Calculated properties

compound & space group & theory & result \\
\hline
Mg(H2PO4)2·2H2O & P21/c & r2SCAN+rVV10 & monolayer electron affinity 1.03 eV; geometric thickness of one layer (without vdW radii) 4.98 Å; layer-to-layer distance in the crystal 4.34 Å; d$_{min}$ (interlayer, atom to atom) 1.65 Å \\
Li2Nb4O11 & C2/m & r2SCAN+rVV10 & monolayer electron affinity 4.04 eV; geometric thickness of one layer (without vdW radii) 5.94 Å; layer-to-layer distance in the crystal 7.40 Å; d$_{min}$ (interlayer, atom to atom) 2.59 Å \\
Sn$_2$SrI$_6$ & C2/m & r2SCAN+rVV10 & monolayer electron affinity 3.55 eV; geometric thickness of one layer (without vdW radii) 3.71 Å; strain ε of the layer when freed from the bulk 0.0 %; layer-to-layer distance in the crystal 7.02 Å; d$_{min}$ (interlayer, atom to atom) 4.17 Å \\
TaInOBr$_2$Cl$_2$ & C2 & r2SCAN+rVV10 & monolayer electron affinity 5.02 eV; geometric thickness of one layer (without vdW radii) 3.68 Å; layer-to-layer distance in the crystal 5.99 Å; d$_{min}$ (interlayer, atom to atom) 3.70 Å \\
TlAsO$_3$ & R-3 & r2SCAN+rVV10 & monolayer electron affinity 2.03 eV; geometric thickness of one layer (without vdW radii) 5.38 Å; strain ε of the layer when freed from the bulk -0.3 %; layer-to-layer distance in the crystal 7.55 Å; d$_{min}$ (interlayer, atom to atom) 3.57 Å \\
BaAu2F12 & P1 & r2SCAN+rVV10 & monolayer electron affinity 7.84 eV; geometric thickness of one layer (without vdW radii) 7.98 Å; layer-to-layer distance in the crystal 9.33 Å; d$_{min}$ (interlayer, atom to atom) 2.64 Å \\